Crystal  Space group  Method  Result
C₁₂H₁₃NO₈  P-1  r2SCAN+rVV10  unit cell volume (Z = 2) 615.4 Å³
SrMgSi  P4/nmm  r²SCAN  unit cell volume (6 atoms) 155.0 Å³
Cs₂HgSe₂  C2/m  optPBE-vdW  unit cell volume 444.8 Å³; number of formula units Z 2; volume per atom 44.48 Å³
CuTcO₄  P-43m  r2SCAN+U+rVV10  unit cell volume 77.82 Å³; number of formula units Z 1
Ti₃Mo₃Ga₄  Amm2  PET-MAD-S 1.6 (machine-learned potential)  unit cell volume 309.5 Å³; number of atoms in the cell 20
ZrTeS₄  P2/m  PET-OMat-S+D3(BJ) (machine-learned potential)  unit cell volume (Z = 1) 138.8 Å³; volume per atom 23.13 Å³
Rh2Al2Si  P-3m1  mBEEF  unit cell volume 72.74 Å³; number of atoms in the cell 5
BaRhOF₄  Pbcm  r²SCAN  unit cell volume 394.8 Å³; number of atoms in the cell 28; volume per atom 14.10 Å³
BaPb₂Ag₃O₆  C2/m  LDA  unit cell volume (24 atoms) 360.6 Å³
Sc₃Pd₂Al₇  R-3m  r²SCAN  unit cell volume (hexagonal axes, Z = 3) 622.1 Å³; volume per atom 17.28 Å³
SnGeSi2O8  Immm  B3LYP  unit cell volume (24 atoms) 226.1 Å³; volume per atom 9.421 Å³
WTi₃O₈  Immm  PET-OMat-S (machine-learned potential)  unit cell volume 266.8 Å³; number of formula units Z 2
W₃MoSe₄Te₄  Pmm2  PBE+D3(BJ)  unit cell volume 265.1 Å³; number of formula units Z 1
W₂Mo₂S₃Te₅  Pm  PBE+D3(BJ)  unit cell volume 263.9 Å³; number of formula units Z 1
NbO₂  P-1  r2SCANh  unit cell volume (Z = 8) 332.2 Å³
Co2AgAl2  C2/m  SevenNet-0 (machine-learned potential)  unit cell volume (Z = 2) 141.1 Å³; volume per atom 14.11 Å³